First-principles data

Calculations on orthorhombic AgCu5Pt2La4 (Fmm2) with PBEsol yield a volume of the unit cell (Z = 4) of 1004 Å³.
Calculations on orthorhombic PtCu3Ag3 (Cmcm) with EAM (force field) yield a cell volume of 401.6 Å³ and a number of atoms in the cell of 28.
Calculations on tetragonal Mo8Nb (I4/mmm) with PBEsol yield a conventional cell volume (18 atoms) of 279.7 Å³ and a volume per atom of 15.54 Å³.
With r2SCAN+rVV10, we obtain for Pt2S2ClF3 (P1) a unit cell volume (Z = 1) of 145.7 Å³.